formula & symmetry & theory & atomic volume [Å³ per atom] \\
\hline
Na$_{5}$NpTe$_{4}$ & #71 & r2SCAN+rVV10 & 34 \\
TaAs & #71 & MS2 & 17 \\
KPdF$_{4}$ & #63 & r²SCAN & 16 \\
Al$_{4}$NP$_{2}$As & #25 & PET-MAD-S 1.6 (machine-learned potential) & 18 \\
Na3IO4 & Pmn21 & r²SCAN & 14 \\
MnSnGeO$_{5}$ & #2 & r2SCAN+U & 13 \\
CdPbSSe & #160 & HSE & 32 \\
Mg4Au2In & R-3m & r²SCAN & 20 \\
KEuCo$_{4}$P$_{4}$ & #65 & r²SCAN & 16 \\
ZrV$_{5}$Ir$_{2}$ & #115 & GGA-PBEsol & 14 \\
Ag$_{7}$Nb(SO$_{4}$)$_{6}$ & #148 & r²SCAN & 14 \\
Sb$_{16}$Te$_{3}$ & #166 & r2SCAN+rVV10 & 31 \\